Calculations on AgPt₃Ni₂ in P4/mmm with r2SCAN yield a bulk modulus B of 203 GPa.

Calculations on RbH₃Cu₂S₂O₁₀ in C2/m (at the lattice parameters of KH₃Cu₂S₂O₁₀) with LDA+U yield a total magnetic moment per atom of 0.11 μ_B/atom.

With HSE06, we obtain for wolframite NbInO₄ ([100] axis strained uniaxially by -1.6%) a computed band-gap energy of 4.85 eV.

With SG4, we obtain for AuVZr in P4/nmm (at a pressure of 2.5 GPa) a computed band-gap energy of 0.00 eV.

Calculations on Cu₂Pd₃B in Cmmm with r2SCAN yield a first-neighbor distance r(Pd–B) of 2.11 Å and a Cu–Cu nearest-neighbor distance of 2.48 Å.

With r2SCAN with HSE06 band edges, we obtain for zinc-site nickel in BeZn₃Se₄ in P-43m an emission linewidth at 300 K for hole capture by the -1 charge state of 0.28 eV.

With r2SCAN, we obtain for SrSn2Ge2 in P-3m1 a real relative permittivity (n² − k²) at 633 nm of 12 and an imaginary part of the relative permittivity at 633 nm of 28.

With r2SCAN+rVV10, we obtain for MnCs₂SiSe₄ in Fddd an average spin moment per Mn atom including induced moments of 5 μB.

With r2SCAN, we obtain for Zn₂SrN₂ in P-3m1 (temp. 600 K) a 50% quantile of the κL-weighted phonon frequency distribution of 85 cm-1 and a 90% quantile of the κL-weighted phonon frequency distribution of 178 cm-1.

With r2SCAN+rVV10, we obtain for BiRb₃As₆Se₁₂ in P-3 (remark: doubtful: it includes the strain energy of another functional's geometry) a ΔEf of -0.50 eV atom⁻¹.

Calculations on Mo3Mn8Si8 in Pnma with r2SCAN yield a mean Bader atomic volume of molybdenum of 14.7 Å³, a mean Bader atomic volume of manganese of 10.9 Å³ and a mean Bader atomic volume of silicon of 14.2 Å³.

With MACE-MPA-0 (machine-learned potential), we obtain for Cd₃SbBr₃ in Pm a bulk modulus B of 13 GPa.